{"compound": "PtSe2", "space_group": "R-3m", "system": "at 2 GPa", "method": "HSE06+D3(BJ)", "lowest zone-center optical phonon frequency (negative if imaginary) [cm^-1]": 194.0}
{"compound": "Mg4Te3O", "space_group": "#215", "method": "DFT-HSE06", "lowest zone-center optical phonon frequency (negative if imaginary) [cm^-1]": 57.96}
{"compound": "In4NAs2Sb", "space_group": "P3m1", "method": "DFT-r2SCAN", "lowest zone-center optical phonon frequency (negative if imaginary) [cm^-1]": 28.24}
{"compound": "Sb4AlP4As", "space_group": "#119", "system": "with the lattice vectors of In4AlP4As", "method": "DFT-r2SCAN", "lowest zone-center optical phonon frequency (negative if imaginary) [cm^-1]": -103.6}
{"compound": "BaLa2SnO6", "space_group": "#146", "system": "[0001] axis strained uniaxially by -1.5%", "method": "DFT-PBEsol", "lowest zone-center optical phonon frequency (negative if imaginary) [cm^-1]": 86.17, "average ε_∞": 4.439, "polarization-averaged long-wavelength refractive index": 2.107, "signed birefringence (n_ε − n_ω)": -0.079}
{"compound": "K2Ag4BiAs", "space_group": "#25", "method": "DFT-PBEsol", "lowest zone-center optical phonon frequency (negative if imaginary) [cm^-1]": 42.15}
{"compound": "La3Y3Zn3AlIn2", "space_group": "#44", "method": "MACE-MPA-0 (machine-learned potential)", "lowest zone-center optical phonon frequency (negative if imaginary) [cm^-1]": 33.39}
{"compound": "Zr4Au3In", "space_group": "#123", "method": "DFT-PBEsol", "lowest zone-center optical phonon frequency (negative if imaginary) [cm^-1]": 65.92, "basal-plane ρ_e-ph at 300 K [micro-ohm cm]": 22.67, "phonon contribution to the c-axis resistivity at 300 K [micro-ohm cm]": 35.92, "electron-phonon coupling parameter": 0.644, "electron mean free path at 300 K [nm]": 3.805}
{"compound": "Ta5Pd2", "space_group": "#139", "system": "biaxial ε_∥ = +0.8%, (001) plane", "method": "DFT-r2SCAN", "lowest zone-center optical phonon frequency (negative if imaginary) [cm^-1]": 66.67}
{"compound": "Cr4Ru", "space_group": "I4/m", "system": "+2% biaxial strain in the (001) plane", "method": "DFT-r2SCAN", "lowest zone-center optical phonon frequency (negative if imaginary) [cm^-1]": 161.9}
{"compound": "LaPtSn", "space_group": "P-6m2", "system": "-1.2% biaxial strain in the (11-20) plane", "method": "HSEsol", "lowest zone-center optical phonon frequency (negative if imaginary) [cm^-1]": 86.22}
{"compound": "MgZn6In", "space_group": "#187", "method": "PET-OMAD-S (machine-learned potential)", "lowest zone-center optical phonon frequency (negative if imaginary) [cm^-1]": 26.82}
{"compound": "MgYIr2Ga2", "space_group": "P-3m1", "method": "DFT-PBEsol", "lowest zone-center optical phonon frequency (negative if imaginary) [cm^-1]": 65.93, "basal-plane ρ_e-ph at 300 K [micro-ohm cm]": 21.45, "phonon contribution to the c-axis resistivity at 300 K [micro-ohm cm]": 74.14, "electron-phonon coupling parameter": 0.375, "electron mean free path at 300 K [nm]": 8.076}
{"compound": "NiAlGe", "space_group": "#216", "system": "under 12 GPa pressure", "method": "DFT-HSE06", "lowest zone-center optical phonon frequency (negative if imaginary) [cm^-1]": 246.6}
{"compound": "CdRh2Sn", "space_group": "#225", "method": "HISS", "lowest zone-center optical phonon frequency (negative if imaginary) [cm^-1]": 146.3}
{"compound": "CaB2O4", "space_group": "#66", "method": "DFT-PBEsol", "lowest zone-center optical phonon frequency (negative if imaginary) [cm^-1]": 113.9, "average ε_∞": 3.009, "polarization-averaged long-wavelength refractive index": 1.734}